Formula  Space group  Theory  Electrons per atom (filled shells, C 2p)  Band centre from the valence band top (filled shells, C 2p) [eV]  Electrons per atom (filled shells, H 1s)  Band centre from the valence band top (filled shells, H 1s) [eV]  Electrons per atom (filled shells, O 2p)  Band centre from the valence band top (filled shells, O 2p) [eV]
C16H16O2  P21/c  r2SCAN+rVV10  2.8  -4.68  0.7  -4.88  4.6  -3.08